Simulation summary

Formula, Symmetry, System, Method, Remark, Result
Tm2Pd2In, P4/mbm, -, r2SCAN, -, principal component of the electric field gradient at the palladium site 12.3 ×10²¹ V/m²; ηQ(Pd) 0.22; abs(CQ) for Pd 196 MHz; maximum palladium nuclear quadrupole resonance (NQR) frequency 58.1 MHz; principal component of the electric field gradient at the indium site 9.91 ×10²¹ V/m²; ηQ(In) 0.00
rhombohedral MoV2CrO6, "R3, No. 146", -, r2SCAN+U, -, bulk modulus B 218 GPa
orthorhombic Cs2C3HO3N3·2H2O, "Imm2, No. 44", -, r2SCAN, -, hole eff. mass (c direction) 4.9 m₀; mh* along a 18 m₀
cubic Co2ZnSe4, "Fd-3m, No. 227", temperature: 300, Boltzmann equation in r2SCAN+rVV10, -, "average κL at room temperature (BTE, r2SCAN) 15.23 W m⁻¹ K⁻¹; lowest directional κL at room temperature (r2SCAN, phonon BTE) 15.23 W m⁻¹ K⁻¹; anisotropy factor κ_lat(max)/κ_lat(min) at room temperature from the BTE with the r2SCAN meta-GGA 1.00; r2SCAN BTE mode-averaged phonon linewidth normalized by frequency at room temperature 0.60 %; off-diagonal share of the lattice thermal conductivity at room temperature from r2SCAN Boltzmann transport 2.00 %"
hexagonal Ti2Zr3Sc, "P-62m, No. 189", -, r2SCAN, "The state that began with all its spins parallel has lost its moments, and lies 25 meV per spin above this order in r2SCAN, which is far less than parallel spins do in the model. So its spins don't follow the model, and none of these values can be relied on", antiferromagnetic-to-paramagnetic transition temperature 537 K; mean-field ordering temperature 747 K; total magnon bandwidth W_mag 595 meV; max. magnon speed 170 km s⁻¹
Ti2AuC, P4/nmm, -, r2SCAN, -, atomic volume 13.8 Å3/atom
orthorhombic Al4GaIn3La2, "Amm2, No. 38", -, r2SCAN, -, atomic volume 23.3 Å3/atom
hexagonal molybdenum triiodide, "P63/mcm, No. 193", -, r2SCAN+U+rVV10, -, mn* parallel to the (001) plane 2.6 m₀; conduction-band effective mass along c 0.73 m₀
cubic AuRuSc2, "Fm-3m, No. 225", -, optB86b-vdW, -, bulk modulus B 136 GPa
tetragonal InCs4I5, "I4, No. 79", -, r2SCAN+rVV10, -, formation energy per atom -1.49 eV/atom
monoclinic samarium niobate, "C2/c, No. 15", -, r2SCAN, -, me* (12° from [001]) 1.0 m₀; conduction-band effective mass 12° off the bc-plane normal 1.9 m₀; conduction-band effective mass along b 2.5 m₀
orthorhombic CuK2P, "Cmcm, No. 63", -, r2SCAN+rVV10 shifted to the HSE06 gap, -, theoretical absorption threshold measured from the band-gap energy 0.36 eV; direct absorption onset at α = 10 μm⁻¹ 2.59 eV; 589 nm absorption coefficient due to k-conserving transitions 0.45 per μm; theoretical maximum power conversion efficiency of a 0.5 μm thick solar cell from direct absorption 16.5 %
rhombohedral IrF3(10-14)/cubic AlAs(110), -, -, r2SCAN+rVV10 with HSE06 band edges, -, valence band discontinuity ΔEv (positive if higher in IrF3) -0.07 eV; conduction band discontinuity ΔEc (positive if higher in IrF3) 1.18 eV
orthorhombic AlCuHf, "Imma, No. 74", -, r2SCAN, -, interband contribution to ε2 at 0.5 eV 67; interband contribution to ε2 at 0.75 eV 52; interband contribution to ε2 at 1 eV 37; interband contribution to ε2 at 1.25 eV 30; interband contribution to ε2 at 1.5 eV 27; interband contribution to ε2 at 2 eV 15
orthorhombic V4HfO12, "Pbcn, No. 60", -, r2SCAN, -, crystal density 3.01 g/cm³; decomposition energy ΔEd (compound minus competing phases) 65 meV per atom; E_coh 6.15 eV/atom
monoclinic ZnCu2SiTeSe3, "Cm, No. 8", -, r2SCAN shifted to the HSE06 gap, -, theoretical absorption threshold measured from the band-gap energy 0.14 eV; direct absorption onset at α = 10 μm⁻¹ 2.47 eV; 589 nm absorption coefficient due to k-conserving transitions 5.8 per μm; theoretical maximum power conversion efficiency of a 0.5 μm thick solar cell from direct absorption 28.9 %